According to optB86b-vdW, Ga8P8PoSe31 (P1) has a volume of the unit cell of 1336 Å³ and a number of formula units Z of 1.
At the DFT (r2SCAN) level, hexagonal magnesium boron nitride shows a volume of the unit cell (Z = 2) of 173.2 Å³.
At the r²SCAN+rVV10 level, PmP2O6Br (P2_1) shows a volume of the unit cell (Z = 2) of 362.6 Å³.
According to DFT-PBE, Ga7Hf2 (P4/mmm) has a volume of the unit cell of 318.8 Å³, a number of formula units Z of 2 and a volume per atom of 17.71 Å³.
At the DFT (r2SCAN) level, V3TiC2 (P3m1) shows a volume of the unit cell of 67.63 Å³ and a number of formula units Z of 1.
According to DFT (r2SCAN), RhThP (P6_3/mmc) has a volume of the unit cell (6 atoms) of 118.3 Å³ and a volume per atom of 19.72 Å³.
At the DFT (r2SCAN) level, Nb4C3N (R-3m) shows a volume of the unit cell (hexagonal axes) of 266.2 Å³ and a number of formula units Z of 3.
According to r²SCAN+rVV10, MgTlSb (P4/nmm) has a volume of the unit cell (6 atoms) of 174.1 Å³.